Simulation summary

formula & symmetry & method & D(E$_{F}$) [per eV per atom] \\
\hline
tetragonal ZrCoNiSi$_{2}$ & I$\bar{4}$m2, no. 119 & r²SCAN & 0.36 \\
orthorhombic Ba$_{2}$Pd$_{2}$Sn & Immm, no. 71 & r²SCAN & 0.55 \\
orthorhombic La$_{2}$Fe$_{25}$P$_{12}$ & Pbam, no. 55 & r²SCAN & 0.47 \\
orthorhombic BaIn$_{7}$Sn$_{5}$ & Imm2, no. 44 & r²SCAN & 0.45 \\